Computed values

- 2D heterostructure PtTeSe/PtTeS: r2SCAN+rVV10 binding energy per unit area 15.7 meV/Å^2, interlayer spacing 3.19 angstrom, interface dipole potential step -0.202 eV
- Bi2Te3 on MoS2: r2SCAN+rVV10 binding energy per unit area 15.44 meV/Å^2, interlayer spacing 3.49 angstrom, interface dipole potential step -0.084 eV
- TeO2 on Bi2Se3: r2SCAN+rVV10 binding energy per unit area 13.89 meV/Å^2, interlayer spacing 3.069 angstrom, interface dipole potential step -0.069 eV
- 2D heterostructure WTe2/PtTe2: r2SCAN+rVV10 binding energy per unit area 15.70 meV/Å^2, interlayer spacing 3.856 angstrom, interface dipole potential step -0.135 eV
- 2D heterostructure MgAl2S4/SnS2: r2SCAN+rVV10 binding energy per unit area 12.2 meV/Å^2, interlayer spacing 3.49 angstrom, interface dipole potential step -0.0489 eV
- 2D heterostructure Sb2Te3/MoSi2N4: r2SCAN+rVV10 binding energy per unit area 16.26 meV/Å^2, interlayer spacing 3.527 angstrom, interface dipole potential step 0.17 eV
- 2D heterostructure BiClTe/BiOBr: r2SCAN+rVV10 binding energy per unit area 10.9 meV/Å^2, interlayer spacing 3.63 angstrom, interface dipole potential step 0.0259 eV
- HfSSe on Mo0.75W0.25Se2: r2SCAN+rVV10 binding energy per unit area 15.65 meV/Å^2, interlayer spacing 3.516 angstrom, interface dipole potential step 0.053 eV
- GaGeTe on InSe: r2SCAN+rVV10 binding energy per unit area 12.08 meV/Å^2, interlayer spacing 3.659 angstrom, interface dipole potential step -0.123 eV
- 2D heterostructure WTe2/PtTeSe: r2SCAN+rVV10 binding energy per unit area 16.89 meV/Å^2, interlayer spacing 3.581 angstrom, interface dipole potential step -0.344 eV
- 2D heterostructure SnSe2/TeO2: r2SCAN+rVV10 binding energy per unit area 13.6 meV/Å^2, interlayer spacing 3.14 angstrom, interface dipole potential step 0.0521 eV
- 2D heterostructure PdS2/WSSe: r2SCAN+rVV10 binding energy per unit area 16.7 meV/Å^2, interlayer spacing 3.33 angstrom, interface dipole potential step 0.0253 eV
- 2D heterostructure CH/BiClTe: r2SCAN+rVV10 binding energy per unit area 11.8 meV/Å^2, interlayer spacing 2.94 angstrom, interface dipole potential step -0.0813 eV
- 2D heterostructure WTe2/phosphorene: r2SCAN+rVV10 binding energy per unit area 18.8 meV/Å^2, interlayer spacing 3.67 angstrom, interface dipole potential step -0.151 eV
- GeSe on Sb2Te2Se: r2SCAN+rVV10 binding energy per unit area 19.03 meV/Å^2, interlayer spacing 3.309 angstrom, interface dipole potential step 0.05 eV
- 2D heterostructure MoTeSe/MoSe2: r2SCAN+rVV10 binding energy per unit area 17.36 meV/Å^2, interlayer spacing 3.521 angstrom, interface dipole potential step 0.034 eV
- 2D heterostructure PtSe2/Bi2Te2Se: r2SCAN+rVV10 binding energy per unit area 14.50 meV/Å^2, interlayer spacing 3.498 angstrom
- 2D heterostructure CdI2/PtO2: r2SCAN+rVV10 binding energy per unit area 13.0 meV/Å^2, interlayer spacing 3.17 angstrom, interface dipole potential step -0.178 eV
- MgCl2 on WSe2: r2SCAN+rVV10 binding energy per unit area 12.0 meV/Å^2, interlayer spacing 3.56 angstrom, interface dipole potential step -0.0848 eV
- BiOI on GaGeTe: r2SCAN+rVV10 binding energy per unit area 11.8 meV/Å^2, interlayer spacing 3.83 angstrom
- 2D heterostructure PtS2/MoO3: r2SCAN+rVV10 (remark: unreliable, as it has next to no gap) binding energy per unit area 9.33 meV/Å^2
- 2D heterostructure WSeS/Mo0.5W0.5S2: r2SCAN+rVV10 binding energy per unit area 17.7 meV/Å^2, interlayer spacing 3.41 angstrom, interface dipole potential step -0.0152 eV
- 2D heterostructure WSSe/ZrS2: r2SCAN+rVV10 binding energy per unit area 15.85 meV/Å^2, interlayer spacing 3.423 angstrom, interface dipole potential step -0.122 eV
- 2D heterostructure MoSSe/WSi2N4: r2SCAN+rVV10 binding energy per unit area 19.16 meV/Å^2, interlayer spacing 3.40 angstrom, interface dipole potential step 0.146 eV
- Mg(OH)2 on ZrSSe: r2SCAN+rVV10 (remark: unreliable, as it has next to no gap) binding energy per unit area 13.5 meV/Å^2, interlayer spacing 2.43 angstrom
- 2D heterostructure PtSSe/HfSe2: r2SCAN+rVV10 binding energy per unit area 14.35 meV/Å^2, interlayer spacing 3.461 angstrom, interface dipole potential step -0.033 eV
- 2D heterostructure MgAl2S4/ZrNCl: r2SCAN+rVV10 binding energy per unit area 12.50 meV/Å^2, interlayer spacing 3.436 angstrom, interface dipole potential step 0.021 eV
- 2D heterostructure BiTeCl/WSe2: r2SCAN+rVV10 (remark: unreliable, as it has next to no gap) binding energy per unit area 12.39 meV/Å^2, interlayer spacing 3.401 angstrom, interface dipole potential step 0.052 eV
- 2D heterostructure SnO/Mo0.25W0.75Se2: r2SCAN+rVV10 binding energy per unit area 13.2 meV/Å^2, interlayer spacing 3.82 angstrom, interface dipole potential step -0.0655 eV
- 2D heterostructure WSeS/WSe2: r2SCAN+rVV10 binding energy per unit area 17.62 meV/Å^2, interlayer spacing 3.473 angstrom, interface dipole potential step 0.048 eV